DFT results

* Hf3TiZn8 [P3m1]: r²SCAN (remark: metallic, and in good metals electrons carry most of the heat) B/G 1.56, longitudinal speed of sound 4.82 km/s, transverse sound velocity 2.83 km/s, Debye velocity 3.14 km/s, characteristic Debye temperature Θ 373 K, κL,min 0.93 W/m·K
* HfZrCoSi2 [C2/m]: r²SCAN (remark: metallic, and in good metals electrons carry most of the heat) B/G 1.53, longitudinal speed of sound 6.19 km/s, transverse sound velocity 3.66 km/s, Debye velocity 4.05 km/s, characteristic Debye temperature Θ 482 K, κL,min 1.2 W/m·K
* La6In5Sn [Cmmm]: r²SCAN (remark: metallic, and in good metals electrons carry most of the heat) B/G 3.65, longitudinal speed of sound 3.19 km/s, transverse sound velocity 1.43 km/s, Debye velocity 1.61 km/s, characteristic Debye temperature Θ 153 K, κL,min 0.34 W/m·K
* Ca2HfZrO6 [P21/c]: r²SCAN B/G 1.71, longitudinal speed of sound 7.15 km/s, transverse sound velocity 4.10 km/s, Debye velocity 4.55 km/s, characteristic Debye temperature Θ 580 K, κL,min 1.6 W/m·K
* CdBe2Se3 [Fdd2]: r²SCAN B/G 1.92, longitudinal speed of sound 4.80 km/s, transverse sound velocity 2.66 km/s, Debye velocity 2.96 km/s, characteristic Debye temperature Θ 322 K, κL,min 0.75 W/m·K
* Ba(ClO3)2·H2O [C2/c]: r²SCAN B/G 2.34, longitudinal speed of sound 4.12 km/s, transverse sound velocity 2.15 km/s, Debye velocity 2.40 km/s, characteristic Debye temperature Θ 299 K, κL,min 0.82 W/m·K
* LaCoSi [P4/nmm]: r²SCAN+rVV10 (remark: metallic, and in good metals electrons carry most of the heat) B/G 1.61, longitudinal speed of sound 4.07 km/s, transverse sound velocity 2.37 km/s, Debye velocity 2.63 km/s, characteristic Debye temperature Θ 290 K, κL,min 0.67 W/m·K
* Ca8In2Ge [C2/m]: r²SCAN (remark: metallic, and in good metals electrons carry most of the heat) B/G 1.52, longitudinal speed of sound 4.24 km/s, transverse sound velocity 2.51 km/s, Debye velocity 2.78 km/s, characteristic Debye temperature Θ 260 K, κL,min 0.51 W/m·K
* Zr10MoBi5 [I422]: r²SCAN (remark: metallic, and in good metals electrons carry most of the heat) B/G 2.15, longitudinal speed of sound 4.35 km/s, transverse sound velocity 2.33 km/s, Debye velocity 2.60 km/s, characteristic Debye temperature Θ 272 K, κL,min 0.62 W/m·K
* Ni8GeAs2 [C2/m]: r²SCAN (remark: metallic, and in good metals electrons carry most of the heat) B/G 4.36, longitudinal speed of sound 5.16 km/s, transverse sound velocity 2.16 km/s, Debye velocity 2.45 km/s, characteristic Debye temperature Θ 322 K, κL,min 1.0 W/m·K
* Y2MgPt3Ge4 [P-4m2]: r²SCAN (remark: metallic, and in good metals electrons carry most of the heat) B/G 3.18, longitudinal speed of sound 4.28 km/s, transverse sound velocity 2.01 km/s, Debye velocity 2.26 km/s, characteristic Debye temperature Θ 254 K, κL,min 0.66 W/m·K
* MnSb4O12 [P1]: r²SCAN+U B/G 1.51, longitudinal speed of sound 6.24 km/s, transverse sound velocity 3.70 km/s, Debye velocity 4.10 km/s, characteristic Debye temperature Θ 536 K, κL,min 1.5 W/m·K
* CoBO3 [R-3c]: r²SCAN+U B/G 1.49, longitudinal speed of sound 9.57 km/s, transverse sound velocity 5.70 km/s, Debye velocity 6.31 km/s, characteristic Debye temperature Θ 945 K, κL,min 3.0 W/m·K
* RhIrPd [P-3m1]: r²SCAN (remark: metallic, and in good metals electrons carry most of the heat) B/G 2.20, longitudinal speed of sound 5.26 km/s, transverse sound velocity 2.80 km/s, Debye velocity 3.13 km/s, characteristic Debye temperature Θ 384 K, κL,min 1.0 W/m·K
* Hf2CoSb [P2_1/m]: r²SCAN (remark: metallic, and in good metals electrons carry most of the heat) B/G 1.82, longitudinal speed of sound 4.32 km/s, transverse sound velocity 2.43 km/s, Debye velocity 2.71 km/s, characteristic Debye temperature Θ 300 K, κL,min 0.71 W/m·K
* V3Ga4 [P4/nmm]: r²SCAN (remark: metallic, and in good metals electrons carry most of the heat) B/G 1.34, longitudinal speed of sound 5.76 km/s, transverse sound velocity 3.52 km/s, Debye velocity 3.89 km/s, characteristic Debye temperature Θ 471 K, κL,min 1.2 W/m·K